First-principles data

formula, space group, case, method, result, measured
Ag2 Se2 Si1 Te1, Cmc21, -, mBEEF, median energy of the optical transitions 4.506 eV, -
tarapacaite (potassium chromate), -, -, r2SCAN meta-GGA, gap slope with pressure -1.9 meV/GPa; calculated gap slope with log volume 0.06 eV; calculated least direct gap slope with log volume 0.06 eV; hydrostatic bulk modulus 29.8 GPa, bulk modulus 26 GPa
F1 O4 P1 W1(11-1) slab, C2/c, "outermost layer O, subsurface P", r2SCAN+U, filled surface states above valence top 0.86 eV; tensile surface stress averaged over directions 0.3 N/m, -
Ag2LaSbTe3S, Pm, -, DFT (PBEsol), volume 27.0 Å³/atom, -
Ce1 La2 Te6 Tl3, C2/m, -, r2SCAN+rVV10 shifted to the HSE06 gap, calculated onset above band gap 1.58 eV; onset of direct absorption at 10 per μm 3.51 eV; direct absorption at 589 nm 0.00 per μm; efficiency of an ideal solar cell 0.5 μm thick by direct absorption 4.4 %, -
La0.625Sc0.375VO4, I41/amd, random alloy, HSE06 hybrid DFT, calculated band gap with spin-orbit coupling 4.31 eV; calculated gap bowing 0.56 eV, -
Ir2S3 (iridium(III) sulfide), Pbcn, -, "a photodiode's simulation (drift-diffusion, with HSE06's gap and carriers and r2SCAN+rVV10's spectrum)", bandwidth-efficiency product 0.00 GHz; quantum efficiency at 940 nm 0.00 %, -
Cu1 Ir9 V2, P4/mmm, -, r2SCAN meta-GGA, mean interband ε2 from 800 to 2500 nm 73, -